First-principles data

At the PBE level, HfCaSiO5 (P-1) shows a unit-cell volume of 208.6 Å³ and a number of atoms in the cell of 16.
At the PET-OMat-S (machine-learned potential) level, CoRuAcO6 (P312) shows a unit-cell volume of 120.5 Å³ and a number of formula units Z of 1.
According to PBE+D3(BJ), cubic AlSb has a unit-cell volume of 234.0 Å³, a number of formula units Z of 4 and a volume per atom of 29.25 Å³.
At the TM level, Sr2SiF8 (C2/m) shows a unit-cell volume of 308.8 Å³ and a number of formula units Z of 2.